First-principles data

We ran HSE06 on As on a lattice site in diamond-cubic Ge [Fd3̄m, No. 227] (remark: shallow levels aren't counted) and found that its only stable charge state is 1 e.
We ran HSE06 on a Sc dopant on an Al site complexed with a Ga dopant on an Al site in w-AlN (remark: shallow levels aren't counted) and found that its only stable charge state is 0 e.